{"compound": "Cd3HgSe4", "space_group": "R3m", "method": "PBEsol", "V/N [Å3/atom]": 28}
{"compound": "CdZn2Te3", "space_group": "Cc, No. 9", "system": "conduction electrons", "method": "HSE06 + SOC", "maximum S²σ/τ at 600 K for abs(S) ≥ 100 μV/K [×10¹⁰ W/(m K² s)]": 3.6, "maximum S²σ/τ at 900 K for abs(S) ≥ 100 μV/K [×10¹⁰ W/(m K² s)]": 8.0}
{"compound": "Hf2MnFe3", "space_group": "P6_3/mmc, No. 194", "method": "r2SCAN", "E_f [eV atom⁻¹]": -0.2}
{"compound": "PtAuAg2", "space_group": "R3m, No. 160", "method": "EAM (force field)", "Voigt–Reuss–Hill shear modulus [GPa]": 35.26, "Young's modulus E in the Hill approximation [GPa]": 97.16, "elastic stiffness coefficient c11 [GPa]": 208.2, "elastic stiffness coefficient c12 [GPa]": 119.5, "elastic stiffness coefficient c13 [GPa]": 94.49, "elastic stiffness coefficient c33 [GPa]": 172.2}
{"compound": "NaCl-type ScSe", "system": "under biaxial strain of +1.5% in the (110) plane", "method": "SevenNet-l3i5 (machine-learned potential)", "lowest optical-branch frequency at the BZ center (negative for an imaginary mode) [1/cm]": 208.7}
{"compound": "3R-LaCuO2", "system": "conduction electrons", "method": "r2SCAN + SOC", "peak thermoelectric power factor per relaxation time at 300 K [×10¹⁰ W/(m K² s)]": 13, "peak thermoelectric power factor per relaxation time at 600 K [×10¹⁰ W/(m K² s)]": 34, "peak thermoelectric power factor per relaxation time at 900 K [×10¹⁰ W/(m K² s)]": 56}
{"compound": "glassy O-Hf (33.3 at.% Hf, balance O)", "system": "Cl at the O position, mean of the individual site values, EF at the valence band top, Δμ = 0 relative to the Cl2 and O2 molecules", "method": "HSE06", "remark": "this method failed its lab check; a learned potential made the glass; the carrier often lies away from the defect", "E_f (q = 0) [eV]": 4.52, "E_f (q = -1) [eV]": 9.19}
{"compound": "Co4GaGe3", "space_group": "R3", "method": "PBEsol+DMFT at 600 K with a fixed double counting, paramagnetic", "DMFT gap in the paramagnetic phase [eV]": 0.0, "mass renormalisation factor within DMFT": 1.56, "electronic specific heat coefficient γ per formula unit from dynamical mean-field theory [mJ/(mol K²)]": 30.9, "instantaneous local moment from dynamical mean-field theory [μ_B]": 1.387, "long-time local moment from DMFT [μ_B]": 0.28}
{"compound": "Ca3ZnO4", "space_group": "P4/mmm", "method": "r2SCAN", "modulus of rigidity (G) [GPa]": 79.4, "E-modulus [GPa]": 196, "Poisson ratio (ν)": 0.23, "ρ [g/cc]": 4.04, "bulk modulus (K) [GPa]": 123, "A^U": 0.01}
{"compound": "barium hydride chloride (101)/ruthenium diphosphide (101)", "method": "r2SCAN+rVV10 with HSE06 band edges", "valence band offset of BaHCl with respect to RuP2 [eV]": -1.88, "conduction band offset of BaHCl with respect to RuP2 [eV]": 1.51}
{"compound": "CdPd5Zn2", "space_group": "I4/mmm", "method": "r2SCAN", "electronic density of states near the Fermi level (within about 0.4 eV) [states/eV per atom]": 0.334}
{"compound": "cubic Y2O3", "space_group": "Ia-3", "system": "Hf on Y's site next to N on O's site", "method": "HSE06", "remark": "at or just beyond a band edge in HSE06", "(1−/2−) defect level above the top of the valence band [eV]": 5.82, "(1−/2−) defect level below the bottom of the conduction band [eV]": -0.17}
{"compound": "BaAuZnGe2", "space_group": "I-4m2, No. 119", "method": "r2SCAN", "B0 [GPa]": 67}
{"compound": "CdSb2F8", "space_group": "C2/m, No. 12", "method": "r2SCAN+rVV10", "number of electrons in occupied 4d states per Cd atom": 9.9, "occupied Cd 4d band centre relative to the VBM [eV]": -5.99, "number of electrons in occupied 5s states per Sb atom": 1.7, "occupied Sb 5s band centre relative to the VBM [eV]": -4.94, "number of electrons in occupied 5p states per Sb atom": 1.1, "occupied Sb 5p band centre relative to the VBM [eV]": -3.81}
{"compound": "Ba5Bi2O10", "space_group": "Cc, No. 9", "system": "N at the O position, site 4a: 0.32 0.07 0.13", "method": "HSE06", "(1+/0) defect level above the top of the valence band [eV]": 1.07, "(1+/0) defect level below the bottom of the conduction band [eV]": 1.71, "(0/1−) defect level above the top of the valence band [eV]": 1.92, "(0/1−) defect level below the bottom of the conduction band [eV]": 0.87}
{"compound": "Pb2Sn6Se7S", "space_group": "Cm, No. 8", "system": "under biaxial strain of -2% in the (010) plane", "method": "rev-vdW-DF2", "V/N [Å3/atom]": 26}
{"compound": "Ag2CdSiS4", "space_group": "Pc, No. 7", "system": "carriers: holes, per-atom: 0.1", "method": "PBEsol", "superconducting transition temperature at a doping of 0.1 holes per atom [K]": 1.8, "superconducting transition temperature from anisotropic theory with 0.1 holes per atom [K]": 2.1, "λep (hole-doped, 0.1 h⁺/atom)": 0.57, "ω_log at 0.1 holes/atom [meV]": 10.0}
{"compound": "Cs3LaNb2O8", "space_group": "P-3m1, No. 164", "method": "HSE06", "calculated bandgap [eV]": 5.9}
{"compound": "Ga4NbO8", "space_group": "C2/m, No. 12", "method": "r2SCAN", "magnetic moment [Bohr magnetons per atom]": 0.0}
{"compound": "CuNiSnS4", "space_group": "Imma, No. 74", "method": "r2SCAN", "DOS at the Fermi level (SOC included) [per eV per atom]": 0.28}
{"compound": "La3AgGeS7", "space_group": "P6_3, No. 173", "method": "r2SCAN", "remark": "signs depend on the cell's orientation", "second-harmonic generation coefficient d31 [pm/V]": 5.54, "second-harmonic generation coefficient d33 [pm/V]": -3.10}
{"compound": "VPd6Ag", "space_group": "Fm-3m, No. 225", "system": "double counting: fixed, bands: pbesol, kelvin: 600", "method": "PBEsol+DMFT at 600 K with a fixed double counting", "share of the density of states projected onto magnetic ions at the poorer gap edge in dynamical mean-field theory (0 if there is no gap or a wide band sets it) [%]": 0.00}
{"compound": "ZrNbMo2Ge2", "space_group": "P4mm", "method": "r2SCAN", "E_f [eV atom⁻¹]": -0.4}
{"compound": "BaSr3Pt2", "space_group": "C2/m, No. 12", "method": "r2SCAN+rVV10", "elastic stiffness C44 [GPa]": 8.5, "elastic stiffness C55 [GPa]": 8.3, "elastic stiffness C66 [GPa]": 11.3, "elastic stiffness C15 [GPa]": 4.0, "elastic stiffness C25 [GPa]": 1.1, "elastic stiffness C35 [GPa]": 5.5}
{"compound": "AlGaN (Al content 18.75%)/In0.1875Al0.0625Ga0.75N interface on Al0.1875Ga0.8125N(0001)", "method": "HSE06 + SOC", "conduction band offset of In0.1875Al0.0625Ga0.75N with respect to Al0.1875Ga0.8125N [eV]": -0.652, "calculated energy gap of Al0.1875Ga0.8125N [eV]": 3.60, "calculated energy gap of In0.1875Al0.0625Ga0.75N [eV]": 2.65}
{"compound": "Rb2SiAs2", "space_group": "Ibam, No. 72", "method": "r2SCAN", "V/N [Å3/atom]": 32}
{"compound": "ZrNb2Mo", "space_group": "P4/mmm, No. 123", "method": "r2SCAN", "bare plasma frequency ωpl [eV]": 6.02, "rms band velocity at the Fermi level [×10⁵ m/s]": 4.70, "product of resistivity and mean free path [×10⁻¹⁶ Ω m²]": 7.09, "plasma frequency along the direction where it is lowest [eV]": 5.48, "ħω_p (max) [eV]": 6.27, "ρλ along the most favorable axis [×10⁻¹⁶ Ω m²]": 6.31}
{"compound": "Li2ErYSe4", "space_group": "P2/m", "method": "r2SCAN", "V/N [Å3/atom]": 23}
{"compound": "CuMnSnS4", "space_group": "Imma, No. 74", "method": "r2SCAN + SOC", "magneto-crystalline anisotropy energy density K_MCA [MJ/m³]": 0.15, "MAE [meV per magnetic atom]": 0.13, "magnetocrystalline anisotropy field μ₀H_A [T]": 1.1, "magnetic hardness parameter": 1.27, "upper bound on (BH)_max [kJ/m³]": 24, "spin part of the magnetisation [T]": 0.35}
{"compound": "Pd6Cu2Ag", "space_group": "Fmmm, No. 69", "method": "r2SCAN", "hyperbolic window width [eV]": 0.00, "avg. Im ε_inter for λ from 800 to 2500 nm": 38}
{"compound": "C18H12CuS12", "space_group": "P-1, No. 2", "system": "under biaxial strain of +1.5% in the (010) plane", "method": "r2SCAN+D3(BJ)", "electronic density of states near the Fermi level (within about 0.4 eV) [states/eV per atom]": 0.135, "strain energy [meV per atom]": 0.597, "avg. in-plane stress (+ = tension) [GPa]": 0.520}
{"compound": "wadeite-type K2TiSi3O9", "method": "r2SCAN", "average Bader volume of K [Å3]": 19.8, "average Bader volume of Ti [Å3]": 6.7, "average Bader volume of Si [Å3]": 2.8, "average Bader volume of O [Å3]": 15.9}